Simulation summary

With PBEsol+DMFT, we obtain for tetragonal CaVNiAs$_2$ in I$\bar{4}$m2, #119 (constrained to the SrVNiAs$_2$ lattice) a largest screened d-shell local moment in the paramagnetic phase of 0.988 μB, an instantaneous d-shell moment (maximum over sites) of 2.126 μB and a mass enhancement m*/m of 1.894.
With r2SCAN meta-GGA, we obtain for Fe6AlGa in P4/mmm (1 + 1 superlattice) a computed band-gap energy of 0.00 eV.